formula; space group; system; theory; remark; result
Ba2La2Cu2Fe2O11; P4mm; -; r2SCAN+U; -; cell volume per atom 13 Å³/atom
SrYbSi4N7; P63mc; -; r2SCAN; -; formation energy from the elements -1.4 eV per atom
R-3c Cr2O3(01-12) on P-4m2 Si3Ge(112) [diamond structure (110)]; -; -; r2SCAN+rVV10; -; "ideal work of separation 1.73 J/m^2; d_min (film–substrate) 1.73 angstrom; interfacial dipole energy -0.97 eV"
body-centered cubic Nb(111) grown on trigonal La2O2Se(0001); -; -; r2SCAN+rVV10; this method failed a lab check: work of separation; ideal work of separation 1.81 J/m^2
a-Si0.73Ca0.27O0.55N0.79; -; -; r2SCAN+rVV10; a learned potential made the glass; "mass density ρm 2.887 g cm⁻³; modulus of elasticity 135.963 GPa; average number of nearest neighbors per cation 4.527; average distance between bonded atoms 1.974 angstrom; formation energy -1.964 eV per atom"
Ir4MnLa2P3; P-4m2; -; r2SCAN; metallic, and in good metals electrons carry most of the heat; "K/μ 2.17; speed of longitudinal sound waves 5.01 km s⁻¹; transverse acoustic velocity 2.68 km s⁻¹; Debye velocity 2.99 km s⁻¹; Debye temperature 345 K; minimum lattice contribution to the thermal conductivity 0.87 W m-1 K-1"
Ta2CTeSe; P3m1; -; r2SCAN+rVV10; -; "elastic tensor component C11 246 GPa; elastic tensor component C12 47.9 GPa; elastic tensor component C13 18.3 GPa; elastic tensor component C33 73.1 GPa; elastic tensor component C44 23.0 GPa; elastic tensor component C14 0.6 GPa"
TaHf2N; Cmmm; at the lattice parameters of Hf2ZrN; LDA (VWN); doubtful; average band velocity magnitude at EF 3.385 10⁵ m/s
InGa4P2Bi3; Imm2; -; r2SCAN; -; formation energy from the elements -0.1 eV per atom
Y4C3; I-43d; T = 600 K; r2SCAN; -; "phonon frequency below which 50% of the heat is carried for a grain size of 100 nm 121 cm⁻¹; phonon frequency below which 90% of the heat is carried for a grain size of 100 nm 230 cm⁻¹"
Ti3SeCl7; P3; -; r2SCAN+U+rVV10; -; "mean vibrational wavenumber of the Ti sublattice 216 cm⁻¹; mean vibrational wavenumber of the Se sublattice 155 cm⁻¹; mean vibrational wavenumber of the Cl sublattice 189 cm⁻¹"
a-Si40N40O20; -; Al substitutional on Si (Al(Si)); HSE06; "this method missed its lab check in oxides; a learned potential made the glass; only 2 of 6 sites gave a value"; σ of the vertical level E − EV over sites, q = 0 → -1 0.51 eV